## BaBi2F8 [No. 12], (110)-oriented surface, F termination above BiF, from the bulk band edges
HSE06 results
CBM depth below vacuum: 1.9 eV

## SnGe2Si [No. 122], (001)-oriented surface, half a layer of Ge termination above SnSi, from the bulk band edges
r2SCAN results
CBM depth below vacuum: 3.9 eV

## MgZn3Se3Te [P3m1], (11-20) surface, 6.2 Å film
HISS results
CBM depth below vacuum: 3.1 eV

## orthorhombic SrCuO2, (111)-oriented surface, O termination above Cu, from the bulk band edges
HSE06 results
CBM depth below vacuum: 1.4 eV

## TiSnS3Se [No. 6], two-dimensional (2D) nanosheet, 2 layers
rVV10 results
remark: doubtful
CBM depth below vacuum: 5.8 eV

## Ba3Y2WO9 [No. 164], (10-10)-oriented surface, half a layer of O termination above BaY, from the bulk band edges
HSE06 results
CBM depth below vacuum: 2.7 eV

## RuBiSb [No. 14], (010)-oriented surface, 13.6 Å film
r2SCAN results
CBM depth below vacuum: 4.5 eV

## ilmenite CdSnO3, (10-14)-oriented surface, O termination above 2 O, from the bulk band edges
r2SCAN results
CBM depth below vacuum: 5.7 eV